First-principles data

| formula | symmetry | functional | conventional cell volume [Å³] | number of atoms in the cell |
|---|---|---|---|---|
| CuTiZr | I4mm, no. 107 | r²SCAN+SOC | 103.3 | 6 |